EAM (force field) predicts that Pt7Au (Fm-3m, #225) has a unit cell volume (Z = 4) of 489.2 Å³.
MACE-MPA-0 (machine-learned potential) predicts that NiPt7Sn (Imm2) has a volume of the conventional unit cell of 281.8 Å³ and a number of formula units Z of 2.